We ran DFT-r2SCAN on monoclinic In<sub>2</sub>Sr<sub>8</sub>Ge in C2/m and found that its energy above hull (E<sub>hull</sub>) is 38 meV/atom, its E<sub>coh</sub> is 2.48 eV atom⁻¹, its Fermi-level density of states is 0.35 per eV per atom, its bare electronic specific heat coefficient γ is 9.0 mJ/(mol K²) and its D<sub>calc</sub> is 3.81 g/cm3.
We ran DFT-r2SCAN on YMgPd2As2 in P63/mmc and found that its energy above hull (E<sub>hull</sub>) is 61 meV/atom, its E<sub>coh</sub> is 4.23 eV atom⁻¹, its Fermi-level density of states is 0.23 per eV per atom, its bare electronic specific heat coefficient γ is 3.24 mJ/(mol K²) and its D<sub>calc</sub> is 7.22 g/cm3.